| compound | symmetry | system | theory | remark | result |
|---|---|---|---|---|---|
| melt-quenched amorphous Si0.7Ti0.21Al0.09O1.95 | - | - | r²SCAN+rVV10 | a learned potential made the glass; this method failed its lab check; its conductivities tend to be low | Allen-Feldman thermal conductivity (600 K) 1.06 W/(m K) |
| BeFe2PaO6 | P1 | - | r²SCAN+U | - | hole mass (at 8° from [110]) 8.4 m_e |
| CaCu6In6 | Immm | - | r²SCAN | - | permittivity at 633 nm (ε1) -12; permittivity at 633 nm (ε2) 28 |
| MgNiSn2 | Cmcm | - | r²SCAN | - | states at Fermi level with spin-orbit coupling 0.37 per eV per atom |
| Ca9 H18 O17 Te1 | Cm | - | r²SCAN+rVV10 | - | density 2.44 g/cm³; cohesive energy 4.45 eV/atom |
| As2 Mg2 Mn1 Rh1 | Ibam | - | r²SCAN | - | states at the Fermi level per eV per atom of its element (Mn 3d) 0.47; states at the Fermi level per eV per atom of its element (Rh 4d) 1.17; states at the Fermi level per eV per atom of its element (As 4s) 0.020; states at the Fermi level per eV per atom of its element (As 4p) 0.54 |
| Ca1 Cu3 Ti2 | P4/mmm | at the lattice parameters of CaTi2Ir3 | MS1 | - | density of states within about 0.2 eV of the Fermi level 0.685 states/eV per atom; spin polarisation near the Fermi level -0.31 %; largest spin moment on one atom 0.566 μB |
| Mn3 O6 W1 | R3 | - | r²SCAN+U | - | mean phonon frequency (Mn) 188 cm-1; mean phonon frequency (W) 181 cm-1; mean phonon frequency (O) 423 cm-1 |